Crystal  Space group  Case  Theory  Osmium isomer shift δ_IS (rel. to Ir-189 source) [mm/s]
Rb5OsO6  C2/m  189Os Mössbauer spectrum  r²SCAN  -1.65
AgOsF6  R-3  189Os Mössbauer spectrum  r²SCAN  0.33